DFT results

According to r2SCAN+rVV10, P63mc GaN(10-10) deposited on P42/mnm MgSb2O6(001) has a work of separation of 2.15 J/m², a shortest distance across of 1.83 Å and an interface dipole of -0.787 eV.

At the r2SCAN+rVV10 level, I4/mmm NbGa3(001) deposited on R-3m Bi2Te3(0001) (remark: this method failed a lab check: work of separation) shows a work of separation of 0.92 J/m².

At the r2SCAN+rVV10 level, Im-3m W(100) deposited on Pmn21 Cu2HgSiS4(110) (remark: this method failed a lab check: work of separation) shows a work of separation of 2.79 J/m².

At the r2SCAN+rVV10 level, Fm-3m Cu(110) deposited on Cmcm NaAlF4(010) (remark: this method failed a lab check: work of separation) shows a work of separation of 0.567 J/m².

At the r2SCAN+rVV10 level, Cmcm YGe(001) on P63mc ZnO(10-10) (remark: this method failed a lab check: work of separation) shows a work of separation of 2.32 J/m².

According to r2SCAN+rVV10, I4/mmm SrGa4(103) on P-3m1 HfTe2(0001) has a work of separation of 0.56 J/m², a shortest distance across of 2.78 Å and a contact potential of -0.86 eV.

According to r2SCAN+rVV10, Fm-3m TiN(100) deposited on Amm2 BaTiO3(100) (remark: this method failed a lab check: work of separation) has a work of separation of 1.67 J/m².

According to r2SCAN+rVV10, R-3c AlF3(11-20) deposited on F-43m VFeSb(110) has a work of separation of 0.76 J/m², a shortest distance across of 1.95 Å and an interface dipole of 2.25 eV.